First-principles data

Within PET-MAD-S 1.6 (machine-learned potential), Pd3Bi in Pmmn, #59 is found to have a formation energy of -0.25 eV atom⁻¹.
Within r2SCAN, Ca4N2S in Cmcm is found to have a formation energy of -1.37 eV atom⁻¹.